amorphous Nb2O5-La2O3 (42 mol% La2O3, balance Nb2O5) by r2SCAN+rVV10 (remark: a learned potential made the glass) -> gravimetric density 5.262 g/cm³, E 66.804 GPa, avg. CN of cations 6.411, bond length averaged over all bonds 2.234 Å, per-atom formation energy -3.267 eV per atom